At the r²SCAN level, MgK2ZnF6 in Fm-3m shows a unit cell volume of 517.1 Å³ and a number of formula units Z of 4.